Computed values

epsilon-FeSi [P213]; DFT (PBE); magnetic moment: 0.00 μB per formula unit
NiSi2Se5F [P-1]; r²SCAN+rVV10 (remark: the magnetic order is undecided); magnetic moment: 1.00 μB per formula unit
L12 NiPt3 [Pm-3m]; r²SCAN+SOC (remark: doubtful; other calculations of this phase find no net moment); magnetic moment: 1.68 μB per formula unit
Sr$_{2}$LaN$_{2}$ [#166]; DFT (PBEsol); magnetic moment: 0.00 μB per formula unit
Li$_{5}$SiSb$_{4}$ [#12]; r2SCAN meta-GGA; magnetic moment: 0.00 μB per formula unit
Zn3SeS2 [Cc]; r2SCAN meta-GGA; magnetic moment: 0.00 μB per formula unit
Ca$_{2}$CrReO$_{6}$ [#225]; PW91 (remark: doubtful); magnetic moment: 1.0 μB per formula unit
Sc$_{2}$ON [#123]; r2SCAN meta-GGA; magnetic moment: 0.00 μB per formula unit
Ag$_{3}$Sb [#59]; r2SCAN meta-GGA; magnetic moment: 0.00 μB per formula unit
MgNiO(OH)F [P3m1]; r²SCAN+U; magnetic moment: 0.00 μB per formula unit
NiCo(OH)6 [P1]; r²SCAN+U+rVV10; magnetic moment: 0.00 μB per formula unit
TlBaFe$_{2}$Cl$_{8}$ [#12]; r²SCAN+U+rVV10; magnetic moment: 9.0 μB per formula unit
LuIrAl [#62]; r2SCAN meta-GGA; magnetic moment: 0.00 μB per formula unit
La$_{2}$Sn$_{2}$O$_{7}$ (lanthanum stannate) [#227]; r²SCAN+rVV10; magnetic moment: 0.00 μB per formula unit
Ge(TeO$_{3}$)$_{2}$ [#147]; HSE06+D3; magnetic moment: 0.00 μB per formula unit
B20 PtAl [#198]; r2SCAN meta-GGA; magnetic moment: 0.00 μB per formula unit
Cs17LiPr18S36 [P3m1]; HSEsol (remark: 4f moments left out); magnetic moment: 0.00 μB per formula unit
BaLaGaO$_{4}$ [#19]; HSE06 hybrid DFT; magnetic moment: 0.00 μB per formula unit
Ce3Ta2N6 [I4/mmm]; r2SCAN meta-GGA (remark: the magnetic order is undecided); magnetic moment: 3.11 μB per formula unit
Ni$_{3}$Al (trinickel aluminide) [#194]; DFT (PBEsol); magnetic moment: 0.46 μB per formula unit
CsClO$_{4}$ (cesium perchlorate) [#216]; r2SCAN meta-GGA; magnetic moment: 0.00 μB per formula unit
EuPdRuAs$_{2}$ [#129]; WC (remark: another spin order may be lower); magnetic moment: 6.79 μB per formula unit
Li3O(OH) [Ima2]; rev-vdW-DF2; magnetic moment: 0.00 μB per formula unit
Cu$_{3}$Sn$_{2}$O$_{5}$ [#12]; r²SCAN+rVV10; magnetic moment: 0.00 μB per formula unit
Mn$_{2}$VS$_{4}$ [#12]; vdW-DF-cx; magnetic moment: 10.15 μB per formula unit
ZnS$_{3}$ [#113]; r2SCAN meta-GGA; magnetic moment: 0.00 μB per formula unit
Ca$_{3}$Cr$_{2}$O$_{8}$ (calcium chromate(V)) [#5]; r²SCAN+U; magnetic moment: 2.00 μB per formula unit
NaLiYb2F8 [Cmcm]; r2SCAN meta-GGA; magnetic moment: 2.00 μB per formula unit
Gd$_{2}$O$_{2}$Se (gadolinium oxyselenide) [#164]; r2SCAN meta-GGA; magnetic moment: 0.00 μB per formula unit
wolframite indium tantalate [#13]; r²SCAN+rVV10; magnetic moment: 0.00 μB per formula unit
CoIrNi2Cu8 [I4/mmm]; PBEsol+SOC (remark: another spin order may be lower); magnetic moment: 2.26 μB per formula unit
BaLaTi$_{2}$O$_{5}$N [#26]; HSE06 hybrid DFT; magnetic moment: 0.00 μB per formula unit